Simulation summary

Crystal & Symmetry & System & experiment & Theory & Remark & Result \\
\hline
trigonal Ga$_4$In$_2$PSb$_5$ & P3m1 & +2.4% equibiaxial strain in (11$\bar{2}$0) & - & PBEsol & - & strain energy E$_s$ 10.52 meV atom⁻¹; average in-plane stress (σ$_{xx}$ + σ$_{yy}$)/2 (tensile > 0) 2.293 GPa \\
Ti4Ru3Zn & Pmmm & - & - & r2SCAN & - & mean atoms-in-molecules (AIM) basin volume for Ti 9.7 Å3; mean atoms-in-molecules (AIM) basin volume for Ru 20.6 Å3; mean atoms-in-molecules (AIM) basin volume for Zn 16.4 Å3 \\
MnP-type FeAs & Pnma & - & ordered moment 0.5 μB (MnP type, for Fe, double-helical magnetic order) & r2SCAN & - & largest spin magnetic moment in an atom-centered sphere 2.03 Bohr magnetons; energy of the lowest competing magnetic order relative to the lowest altermagnetic order -52 meV per magnetic atom \\
trigonal ScPd$_2$ZnGa$_2$ & P$\bar{3}$m1 & - & - & r2SCAN & - & mean Bader charge on scandium atoms 1.59 e; mean Bader charge on palladium atoms -0.96 e; mean Bader charge on zinc atoms 0.24 e; mean Bader charge on gallium atoms 0.04 e \\
cubic Ba$_3$Zn$_5$In$_2$O$_{11}$ & F$\bar{4}$3m & - & - & r2SCAN & - & bulk modulus B 113 GPa \\
MgCoIrSn & F-43m & 119Sn Mössbauer spectrum & - & r2SCAN & - & Sn Mössbauer isomer shift with respect to CaSnO$_3$ or SnO$_2$ 1.12 mm/s; ΔE$_Q$(Sn) 0.06 mm/s; Sn-site V$_{zz}$ 0.59 ×10²¹ V/m²; EFG asymmetry (Sn) 0.99 \\
monoclinic Bi$_5$Cu$_4$S$_{10}$ & C2/m & (010) slab, Bi$_5$Cu$_4$S$_{10}$-terminated, with Bi$_5$Cu$_4$S$_{10}$ beneath & - & r2SCAN & - & mean of the two principal surface stresses (tension positive) 0.3 N/m \\
tetragonal Ta$_2$Nb$_2$Mn & I4/mmm & (110) slab, 8.9 Å thick layer & - & vdW-DF-cx & doubtful: it includes the strain energy of another functional's geometry & surface energy σ 2.85 J m-2 \\
tetragonal Ti$_5$MnSb$_2$ & I4/mcm & - & - & r2SCAN & - & ħω_p 2.63 eV; rms Fermi velocity ⟨v_F²⟩^(1/2) 2.27 ×10⁵ m/s; ρ$_{0λ}$ product 18.4 ×10⁻¹⁶ Ω m²; min. plasma freq. 1.93 eV; highest plasma frequency ω$_p$ in any direction 3.65 eV; resistivity scaling figure of merit ρλ for the best axis 10.1 ×10⁻¹⁶ Ω m² \\
Ag6Au2Se3S & C2 & - & - & r2SCAN & - & electron effective mass along a direction 12° from [100] 0.21 m0; electron mass transverse to that direction 0.22 m0 \\
orthorhombic Ru$_4$Co$_2$PdNi & Amm2 & - & - & PBEsol+DMFT & - & maximum long-time d-shell magnetic moment in the paramagnetic phase 0.739 Bohr magnetons; maximum short-time (τ = 0) d-shell moment 1.640 Bohr magnetons; quasi-particle mass in units of the bare band mass 1.721 \\
antiperovskite MgCo$_3$C & Pm$\bar{3}$m & - & - & r2SCAN & - & N_3d(E$_F$) of Co in states/(eV·Co atom) 0.57; N_2p(E$_F$) of C in states/(eV·C atom) 0.090 \\
amorphous 94HfO$_2$·6SiO$_2$ & - & - & - & r2SCAN with HSE06's shift & a learned potential made the glass & calculated Tauc-plot optical bandgap 5.538 eV; n (λ = 633 nm) 2.052 \\
tetragonal La$_2$Ni$_4$CuGe$_3$ & P$\bar{4}$m2 & - & - & r2SCAN & - & N_5d(E$_F$) of La in states/(eV·La atom) 0.68; N_4f(E$_F$) of La in states/(eV·La atom) 0.084; N_3d(E$_F$) of Ni in states/(eV·Ni atom) 0.69; N_3d(E$_F$) of Cu in states/(eV·Cu atom) 0.17; N_4s(E$_F$) of Ge in states/(eV·Ge atom) 0.043; N_4p(E$_F$) of Ge in states/(eV·Ge atom) 0.51 \\
orthorhombic Ti$_4$VZn$_5$ & Pmmm & - & - & r2SCAN & - & closest Zn–Zn contact distance 2.61 Å; first-neighbor distance r(Ti–V) 2.70 Å; closest Ti–Ti contact distance 2.78 Å \\
monoclinic Ba$_5$PdAu & C2/c & - & - & r2SCAN & - & mean Bader charge on barium atoms 0.72 e; mean Bader charge on palladium atoms -1.79 e; mean Bader charge on gold atoms -1.82 e \\
P2NHF4 & P21/c & - & - & HSE06 & - & calculated E$_g$ 6.05 eV \\
trigonal Mg$_2$ZnO$_3$ & P$\bar{3}$m1 & free holes & - & HSE06 + SOC & - & peak thermoelectric power factor per relaxation time at 300 K 16 ×10¹⁰ W/(m K² s); peak thermoelectric power factor per relaxation time at 600 K 51 ×10¹⁰ W/(m K² s); peak thermoelectric power factor per relaxation time at 900 K 80 ×10¹⁰ W/(m K² s) \\
La3Mn4Sn4 & Immm & - & - & r2SCAN & metallic, and in good metals electrons carry most of the heat & bulk/shear modulus ratio 1.47; longitudinal sound velocity v$_L$ 4.31 km s⁻¹; v$_t$ 2.57 km s⁻¹; mean sound velocity v$_m$ 2.84 km s⁻¹; Debye characteristic temperature 290 K; κ$_{ph}$,min 0.62 W m⁻¹ K⁻¹ \\
C3H5NTe2 & P-1 & - & - & PBEsol+D3 & - & calculated E$_g$ 1.99 eV \\
triclinic BaCa$_2$Si$_3$O$_9$ & P$\bar{1}$ & (001) slab, O-terminated, with 2 O beneath, from the bulk band edges & - & HSE06 & - & surface ionization potential 6.63 eV \\
triclinic C$_8$H$_6$BrN$_3$O$_2$ & P$\bar{1}$ & +1.2% equibiaxial strain in (001) & - & r2SCAN+rVV10 & - & hole effective mass m$_h$* harmonically averaged over directions 2.327 m0; strain energy E$_s$ 0.253 meV atom⁻¹; average in-plane stress (σ$_{xx}$ + σ$_{yy}$)/2 (tensile > 0) 0.329 GPa \\
rhombohedral BaZn$_3$V$_2$O$_8$(OH)$_2$ & R$\bar{3}$m & vanadium-on-zinc antisite defect & - & r2SCAN with HSE06 band edges & By its imaginary polar vibration the perfect crystal would distort at 0 K, and these numbers are for the undistorted form & E(+2/+3) - E$_{VBM}$ 1.48 eV; E$_{CBM}$ - E(+2/+3) 3.18 eV; E(+1/+2) - E$_{VBM}$ 2.06 eV; E$_{CBM}$ - E(+1/+2) 2.60 eV; E(0/+1) - E$_{VBM}$ 3.31 eV; donor ionization energy (0/+1) 1.35 eV \\
orthorhombic ZnAs & Pbca & - & - & r2SCAN & - & energy above the ground-state hull 23 meV atom⁻¹; cohesive energy of the solid 2.37 eV atom⁻¹; ρ$_{calc}$ 6.00 g cm⁻³ \\
cubic ZrNi$_4$Ag & F$\bar{4}$3m & (110) slab, non-spin-polarized & - & r2SCAN & - & work function Φ 4.25 eV \\
tetragonal CdPbZr6 & P4/nmm & 2:2 superlattice & - & MS1 & doubtful: it includes the strain energy of another functional's geometry & formation energy -0.19 eV atom⁻¹ \\
tetragonal Hf$_2$WCu & P4/mmm & - & - & AM05 & - & average DOS within approximately ±0.2 eV of the Fermi level 0.907 states/eV per atom; mean Fermi velocity ⟨v$_F$⟩ 3.949 10⁵ m/s \\
Ba3Ir(CN)3 & P63/m & - & - & r2SCAN shifted to the HSE06 gap & - & long-wavelength index of refraction 2.50; high-frequency dielectric constant 6.24; 589 nm refractive index 3.06; long-wavelength birefringence 0.440; optical birefringence at 589 nm 0.708; direct-transition absorption onset at α = 1 × 10⁴ cm⁻¹ 2.13 eV \\
C7H6N2S2 & P21/c & - & - & r2SCAN+rVV10 & - & energy above the ground-state hull 236 meV atom⁻¹; cohesive energy of the solid 4.88 eV atom⁻¹; ρ$_{calc}$ 1.64 g cm⁻³ \\
tetragonal W$_4$Ir$_5$Ga & P4/mmm & - & - & r2SCAN & - & formation energy -0.33 eV atom⁻¹ \\
monoclinic La$_4$CoCu & P2$_1$/m & - & - & r2SCAN & - & Cu 3d PDOS per atom integrated over occupied states 9.7; copper 3d band centre (filled states only, Fermi level at zero) -3.25 eV \\
K3NaAg2Te3 & Amm2 & - & - & r2SCAN+D4 & - & electron effective mass 0.12 m0 \\